When half-Heusler ErAuPb is calculated with DFT-r2SCAN, the rms displacement along one axis at 0 K (Er) is 0.034 Å, the rms displacement along one axis at 0 K (Au) is 0.033 Å and the rms displacement along one axis at 0 K (Pb) is 0.032 Å.
When the (102) facet of As1 S3 Sb1 (space group Pnma) (terminated by a half layer of S, with Sb beneath, from the bulk band edges) is calculated with r2SCAN+rVV10, the surface electron affinity is 4.1 eV.
We ran DFT-r2SCAN on YNbRh2Sb2 (space group Pmn21) and found that its electron density of states mass is 1.4 m_e, its effective density of conduction states at 300 K is 4.4e+19 per cm³, its distance to the next conduction band is 0.00 eV, its hole mass is 0.78 m_e, its hole density of states mass is 1.4 m_e and its effective density of valence states at 300 K is 4.4e+19 per cm³.
We ran r2SCAN+rVV10 with HSE06 band edges on cubic MgS (100) on triclinic CaGe2O5 (10-1) and found that its valence offset (film less substrate) is 1.54 eV and its conduction offset (film less substrate) is 0.71 eV.